With r²SCAN, we obtain for Mg2FeCoGe2 (magnesium iron cobalt germanide) (Ibam) a modulus of rigidity (G) of 49.8 GPa, a Young's modulus of 124 GPa, a Poisson ratio of 0.25, a D_calc of 5.35 g/cm³, a bulk modulus of 81.7 GPa and a universal anisotropy index A^U of 0.06.
Calculations on AgCo5S8 (silver cobalt sulfide) (F-43m) with r²SCAN yield a modulus of rigidity (G) of 43.8 GPa, a Young's modulus of 116 GPa, a Poisson ratio of 0.32, a D_calc of 4.97 g/cm³, a bulk modulus of 110 GPa and a universal anisotropy index A^U of 0.00.
With r²SCAN, we obtain for DyPt2Si (dysprosium platinum silicide) (Pnma) a modulus of rigidity (G) of 57.1 GPa, a Young's modulus of 153 GPa, a Poisson ratio of 0.34, a D_calc of 13.9 g/cm³, a bulk modulus of 155 GPa and a universal anisotropy index A^U of 0.74.
With r²SCAN, we obtain for MgZnSiO4 (Pnma) a modulus of rigidity (G) of 72 GPa and a Young's modulus of 183 GPa.
Calculations on Sn4Se3S (Pm) with r2SCAN+rVV10 yield a modulus of rigidity (G) of 20.2 GPa, a Young's modulus of 49.7 GPa, a Poisson ratio of 0.23, a D_calc of 5.81 g/cm³, a bulk modulus of 29.3 GPa and a universal anisotropy index A^U of 1.6.
With r²SCAN, we obtain for SrPd2AsP (I4mm) a modulus of rigidity (G) of 46.0 GPa, a Young's modulus of 120 GPa, a Poisson ratio of 0.30, a D_calc of 7.20 g/cm³, a bulk modulus of 99.4 GPa and a universal anisotropy index A^U of 0.27.
With r²SCAN, we obtain for Ca2PdH4 (calcium palladium hydride) (Pnma) a modulus of rigidity (G) of 29 GPa and a Young's modulus of 76 GPa.
With r²SCAN, we obtain for MgZr5In3 intermetallic (P6_3/mcm) a modulus of rigidity (G) of 54.2 GPa, a Young's modulus of 137 GPa, a Poisson ratio of 0.26, a D_calc of 6.86 g/cm³, a bulk modulus of 96.8 GPa and a universal anisotropy index A^U of 0.31.